Calculated properties

* CdGe2I6 (space group R-3): r2SCAN+rVV10 electron effective mass in the lightest direction 0.47 m_e, heaviest principal electron mass 4.44 m_e, energy separation to the next conduction band at the CBM 0.84 eV, minimum interband spacing to the next-higher band over near-edge electron states 0.66 eV, energy separation between the CBM and the opposite-spin conduction band edge 0.00 eV, smallest principal effective mass of holes 1.24 m_e